First-principles data

compound & space group & method & remark & result \\
\hline
orthorhombic barium stannate & Pnma & SevenNet-0+D3(BJ) (machine-learned potential) & - & unit cell volume 374.4 Å³; number of atoms in the cell 20 \\
tetragonal Zn$_{2}$PbSe$_{4}$ & I$\bar{4}$2m & r²SCAN & - & unit cell volume (Z = 2) 367.3 Å³; volume per atom 26.23 Å³ \\
monoclinic MoSi$_{3}$C$_{4}$ & Cm & r²SCAN+D3(BJ)-ATM & - & cell volume 175.4 Å³; number of formula units Z 2 \\
MoPdNi2Ge2 & P4mm & MACE-MPA-0 (machine-learned potential) & - & unit cell volume (Z = 1) 82.61 Å³ \\
demicheleite-(Br) (bismuth sulfobromide) & Pnma & AM05 & it relaxed far from the starting structure & unit cell volume (12 atoms) 370.0 Å³ \\
hexagonal CaAg$_{2}$ & P6$_{3}$/mmc & r²SCAN & - & unit-cell volume (12 atoms) 264.1 Å³ \\
cubic Cd$_{4}$OSe$_{3}$ & P$\bar{4}$3m & r²SCAN & - & volume of the unit cell 200.7 Å³; number of atoms in the cell 8; volume per atom 25.09 Å³ \\
cubic Rb$_{3}$Bi & - & PBE+D3(BJ) & - & unit-cell volume (Z = 4) 707.7 Å³ \\
tetragonal Cu$_{2}$ZnHfSe$_{4}$ & I$\bar{4}$2m & B3PW91 & - & unit cell volume (Z = 2) 375.6 Å³ \\
Mn2TiTaO6 & R3 & r²SCAN & - & unit cell volume (hexagonal axes) 336.0 Å³; number of formula units Z 3; volume per atom 11.20 Å³ \\
rhombohedral Al$_{2}$PSb & R$\bar{3}$m & revPBE+D3(BJ) & - & cell volume V (hexagonal axes) 222.0 Å³; number of formula units Z 3 \\
monoclinic Al$_{3}$Sb$_{2}$As & Cm & MACE-MPA-0 (machine-learned potential) & - & unit cell volume 660.7 Å³; number of atoms in the cell 24 \\